formula  symmetry  system  theory  remark  binding energy of the loosest Na atom [eV]  voltage for the loosest Na atom [V]  volume that the loosest Na atom takes up [Å³]  change of the cell's net moment with one Na atom removed [μB]
Na8TbPaMo8O32  I-4  element: Na  DFT (r2SCAN)  4f moments left out  5.93  5.93  -9.7  1